First-principles data

At the r2SCAN + spin-orbit coupling level, electrons in YSc$_3$O$_6$ in Ia$\bar{3}$ shows a peak relaxation-time-normalized power factor at room temperature of 4.3 ×10¹⁰ W/(m K² s), a peak relaxation-time-normalized power factor at 600 K of 12 ×10¹⁰ W/(m K² s) and a peak relaxation-time-normalized power factor at 900 K of 19 ×10¹⁰ W/(m K² s). At the r2SCAN + spin-orbit coupling level, electrons in ordered In$_{0.25}$Al$_{0.75}$As in P$\bar{4}$3m shows a maximum power factor divided by relaxation time at room temperature with a Seebeck coefficient magnitude of at least 100 μV/K of 11 ×10¹⁰ W/(m K² s) and a maximum power factor divided by relaxation time at 600 K with a Seebeck coefficient magnitude of at least 100 μV/K of 39 ×10¹⁰ W/(m K² s). At the r2SCAN + spin-orbit coupling level, holes in β-NaFeO2-type MgSnN$_2$ shows a maximum power factor divided by relaxation time at room temperature with a Seebeck coefficient magnitude of at least 100 μV/K of 9.2 ×10¹⁰ W/(m K² s). According to HSE06 + spin-orbit coupling, holes in Cu$_3$VTe$_3$S in R3m has a maximum power factor divided by relaxation time at room temperature with a Seebeck coefficient magnitude of at least 100 μV/K of 2.4 ×10¹⁰ W/(m K² s), a maximum power factor divided by relaxation time at 600 K with a Seebeck coefficient magnitude of at least 100 μV/K of 7.4 ×10¹⁰ W/(m K² s) and a maximum power factor divided by relaxation time at 900 K with a Seebeck coefficient magnitude of at least 100 μV/K of 29 ×10¹⁰ W/(m K² s). According to r2SCAN + spin-orbit coupling, electrons in Pb$_7$SnTe$_8$ in Fm$\bar{3}$m (remark: The undoped crystal's own electrons and holes change the coefficient by 10 μV/K or more up to 10¹⁸ per cm³ at 300 K, up to 10¹⁹ at 600 K and up to 10¹⁹ at 900 K, and the second set's often at heavier doping and lower temperature too. Those values hang on the overlap, and on giving electrons and holes the same relaxation time. r2SCAN can close a real gap. HSE06 gives these bands no gap) has a maximum power factor divided by relaxation time at room temperature with a Seebeck coefficient magnitude of at least 100 μV/K of 3.7 ×10¹⁰ W/(m K² s), a maximum power factor divided by relaxation time at 600 K with a Seebeck coefficient magnitude of at least 100 μV/K of 13 ×10¹⁰ W/(m K² s) and a maximum power factor divided by relaxation time at 900 K with a Seebeck coefficient magnitude of at least 100 μV/K of 47 ×10¹⁰ W/(m K² s). According to r2SCAN + spin-orbit coupling, electrons in CaZrO$_3$ in Cmcm has a peak relaxation-time-normalized power factor at room temperature of 4.7 ×10¹⁰ W/(m K² s), a peak relaxation-time-normalized power factor at 600 K of 18 ×10¹⁰ W/(m K² s) and a peak relaxation-time-normalized power factor at 900 K of 35 ×10¹⁰ W/(m K² s). At the HSE06 + spin-orbit coupling level, electrons in Bi$_2$In$_4$S$_9$ in P2$_1$/m shows a peak relaxation-time-normalized power factor at room temperature of 7.8 ×10¹⁰ W/(m K² s), a peak relaxation-time-normalized power factor at 600 K of 12 ×10¹⁰ W/(m K² s) and a peak relaxation-time-normalized power factor at 900 K of 15 ×10¹⁰ W/(m K² s). At the r2SCAN + spin-orbit coupling level, holes in rock-salt CsH in Fm$\bar{3}$m shows a peak relaxation-time-normalized power factor at room temperature of 14 ×10¹⁰ W/(m K² s), a peak relaxation-time-normalized power factor at 600 K of 37 ×10¹⁰ W/(m K² s) and a peak relaxation-time-normalized power factor at 900 K of 64 ×10¹⁰ W/(m K² s). According to r2SCAN + spin-orbit coupling, holes in Ba$_2$CaSnS$_4$ in P2/m has a peak relaxation-time-normalized power factor at room temperature of 21 ×10¹⁰ W/(m K² s), a peak relaxation-time-normalized power factor at 600 K of 40 ×10¹⁰ W/(m K² s) and a peak relaxation-time-normalized power factor at 900 K of 46 ×10¹⁰ W/(m K² s). At the HSE06 + spin-orbit coupling level, electrons in Ag$_2$GeTe$_2$S in Cmc2$_1$ shows a maximum power factor divided by relaxation time at room temperature with a Seebeck coefficient magnitude of at least 100 μV/K of 1.4 ×10¹⁰ W/(m K² s). At the r2SCAN + spin-orbit coupling level, holes in PbSbO2Cl in Cmcm shows a peak relaxation-time-normalized power factor at room temperature of 8.7 ×10¹⁰ W/(m K² s), a peak relaxation-time-normalized power factor at 600 K of 19 ×10¹⁰ W/(m K² s) and a peak relaxation-time-normalized power factor at 900 K of 30 ×10¹⁰ W/(m K² s). According to HSE06 + spin-orbit coupling, electrons in Al$_2$BiSb in I$\bar{4}$2d has a peak relaxation-time-normalized power factor at room temperature of 20 ×10¹⁰ W/(m K² s), a peak relaxation-time-normalized power factor at 600 K of 63 ×10¹⁰ W/(m K² s) and a peak relaxation-time-normalized power factor at 900 K of 110 ×10¹⁰ W/(m K² s). According to r2SCAN + spin-orbit coupling, holes in Hf7TiO16 in P-1 has a peak relaxation-time-normalized power factor at room temperature of 13 ×10¹⁰ W/(m K² s), a peak relaxation-time-normalized power factor at 600 K of 21 ×10¹⁰ W/(m K² s) and a peak relaxation-time-normalized power factor at 900 K of 24 ×10¹⁰ W/(m K² s). According to r2SCAN + spin-orbit coupling, electrons in ordered Mg$_{2.5}$Zn$_{0.5}$N$_2$ in Pmmn has a peak relaxation-time-normalized power factor at room temperature of 1.7 ×10¹⁰ W/(m K² s), a peak relaxation-time-normalized power factor at 600 K of 4.8 ×10¹⁰ W/(m K² s) and a peak relaxation-time-normalized power factor at 900 K of 8.7 ×10¹⁰ W/(m K² s). According to r2SCAN + spin-orbit coupling, holes in ordered BeSnAs$_{0.5}$P$_{1.5}$ in C2 (remark: The undoped crystal's own electrons and holes change the coefficient by 10 μV/K or more up to 10¹⁸ per cm³ at 900 K, and the second set's often at heavier doping and lower temperature too. Those values hang on the gap, and on giving electrons and holes the same relaxation time. r2SCAN usually makes a gap too narrow. HSE06 gives these bands a gap of 1.44 eV) has a peak relaxation-time-normalized power factor at room temperature of 9.2 ×10¹⁰ W/(m K² s), a peak relaxation-time-normalized power factor at 600 K of 32 ×10¹⁰ W/(m K² s) and a peak relaxation-time-normalized power factor at 900 K of 63 ×10¹⁰ W/(m K² s). At the r2SCAN + spin-orbit coupling level, holes in Sc$_3$IrO$_6$ in R$\bar{3}$ (remark: The holes are so heavy that they may hop rather than move in bands, which the calculation assumes) shows a peak relaxation-time-normalized power factor at room temperature of 3.3 ×10¹⁰ W/(m K² s), a peak relaxation-time-normalized power factor at 600 K of 2.2 ×10¹⁰ W/(m K² s) and a peak relaxation-time-normalized power factor at 900 K of 1.6 ×10¹⁰ W/(m K² s). At the r2SCAN + spin-orbit coupling level, holes in Sn$_3$TeS$_8$ in R$\bar{3}$m (remark: The undoped crystal's own electrons and holes change the coefficient by 10 μV/K or more up to 10¹⁹ per cm³ at 600 K and up to 10¹⁹ at 900 K, and the second set's often at heavier doping and lower temperature too. Those values, of which some even have their sign reversed, hang on the gap, and on giving electrons and holes the same relaxation time. r2SCAN usually makes a gap too narrow. HSE06 gives these bands a gap of 0.96 eV) shows a peak relaxation-time-normalized power factor at room temperature of 23 ×10¹⁰ W/(m K² s), a peak relaxation-time-normalized power factor at 600 K of 40 ×10¹⁰ W/(m K² s) and a peak relaxation-time-normalized power factor at 900 K of 49 ×10¹⁰ W/(m K² s). According to r2SCAN + spin-orbit coupling, electrons in Cu$_3$TaTe$_4$ in P$\bar{4}$3m (remark: The undoped crystal's own electrons and holes change the coefficient by 10 μV/K or more up to 10¹⁸ per cm³ at 900 K, and the second set's often at heavier doping and lower temperature too. Those values hang on the gap, and on giving electrons and holes the same relaxation time. r2SCAN usually makes a gap too narrow. HSE06 gives these bands a gap of 1.58 eV) has a peak relaxation-time-normalized power factor at room temperature of 14 ×10¹⁰ W/(m K² s), a peak relaxation-time-normalized power factor at 600 K of 28 ×10¹⁰ W/(m K² s) and a peak relaxation-time-normalized power factor at 900 K of 37 ×10¹⁰ W/(m K² s). At the r2SCAN + spin-orbit coupling level, holes in Ba$_3$SrSb$_2$O$_9$ in P$\bar{1}$ (remark: The holes are so heavy that they may hop rather than move in bands, which the calculation assumes) shows a peak relaxation-time-normalized power factor at room temperature of 4.7 ×10¹⁰ W/(m K² s). At the r2SCAN + spin-orbit coupling level, electrons in Ba2HfO4 in Pbam shows a maximum power factor divided by relaxation time at 900 K with a Seebeck coefficient magnitude of at least 100 μV/K of 19 ×10¹⁰ W/(m K² s). According to r2SCAN + spin-orbit coupling, holes in Mg3HgO4 in Cmmm (remark: The undoped crystal's own electrons and holes change the coefficient by 10 μV/K or more up to 10¹⁸ per cm³ at 900 K, and the second set's often at heavier doping and lower temperature too. Those values hang on the gap, and on giving electrons and holes the same relaxation time. r2SCAN usually makes a gap too narrow. HSE06 gives these bands a gap of 2.09 eV) has a peak relaxation-time-normalized power factor at room temperature of 16 ×10¹⁰ W/(m K² s), a peak relaxation-time-normalized power factor at 600 K of 33 ×10¹⁰ W/(m K² s) and a peak relaxation-time-normalized power factor at 900 K of 58 ×10¹⁰ W/(m K² s). At the r2SCAN + spin-orbit coupling level, holes in CaCuScSeS$_2$ in Cmcm (remark: The undoped crystal's own electrons and holes change the coefficient by 10 μV/K or more up to 10¹⁸ per cm³ at 900 K, and the second set's often at heavier doping and lower temperature too. Those values hang on the gap, and on giving electrons and holes the same relaxation time. r2SCAN usually makes a gap too narrow. HSE06 gives these bands a gap of 1.64 eV) shows a maximum power factor divided by relaxation time at room temperature with a Seebeck coefficient magnitude of at least 100 μV/K of 11 ×10¹⁰ W/(m K² s). At the HSE06 + spin-orbit coupling level, holes in ordered In$_{0.5}$Ga$_{0.5}$N in I$\bar{4}$2d shows a peak relaxation-time-normalized power factor at room temperature of 19 ×10¹⁰ W/(m K² s), a peak relaxation-time-normalized power factor at 600 K of 54 ×10¹⁰ W/(m K² s) and a peak relaxation-time-normalized power factor at 900 K of 90 ×10¹⁰ W/(m K² s). At the r2SCAN + spin-orbit coupling level, electrons in YMgScS$_4$ in Imma shows a peak relaxation-time-normalized power factor at room temperature of 7.2 ×10¹⁰ W/(m K² s), a peak relaxation-time-normalized power factor at 600 K of 24 ×10¹⁰ W/(m K² s) and a peak relaxation-time-normalized power factor at 900 K of 42 ×10¹⁰ W/(m K² s). At the HSE06 + spin-orbit coupling level, electrons in matlockite (PbClF) in P4/nmm shows a peak relaxation-time-normalized power factor at room temperature of 15 ×10¹⁰ W/(m K² s), a peak relaxation-time-normalized power factor at 600 K of 35 ×10¹⁰ W/(m K² s) and a peak relaxation-time-normalized power factor at 900 K of 51 ×10¹⁰ W/(m K² s). According to HSE06 + spin-orbit coupling, holes in ordered AgAlTe$_{1.5}$S$_{0.5}$ in C2 has a peak relaxation-time-normalized power factor at room temperature of 13 ×10¹⁰ W/(m K² s), a peak relaxation-time-normalized power factor at 600 K of 26 ×10¹⁰ W/(m K² s) and a peak relaxation-time-normalized power factor at 900 K of 32 ×10¹⁰ W/(m K² s). At the HSE06 + spin-orbit coupling level, electrons in V2O5 in Fdd2 shows a peak relaxation-time-normalized power factor at room temperature of 15 ×10¹⁰ W/(m K² s), a peak relaxation-time-normalized power factor at 600 K of 22 ×10¹⁰ W/(m K² s) and a peak relaxation-time-normalized power factor at 900 K of 25 ×10¹⁰ W/(m K² s). According to HSE06 + spin-orbit coupling, electrons in Rb$_3$ZnH$_5$ in I4/mcm has a maximum power factor divided by relaxation time at room temperature with a Seebeck coefficient magnitude of at least 100 μV/K of 11 ×10¹⁰ W/(m K² s).